Computed values

r2SCAN+rVV10 gives Cd1 Cu2 S3 Se1 Si1 (space group Cm) a magnetization M of 0.0 μB/atom. HSEsol predicts that Ca1 Cd3 O4 (space group Pmmm) has a computed minimum direct band gap of 1.656 eV. r2SCAN+rVV10 gives Ba3 Cl1 In1 Se4 (space group I4/mcm) a B_0 of 39 GPa. r²SCAN predicts that F12 K1 Pd3 Rb4 (space group Im-3m) has a 4d-projected local density of states at the Fermi level per eV per palladium atom of 1.35 and a 2p-projected local density of states at the Fermi level per eV per fluorine atom of 0.18.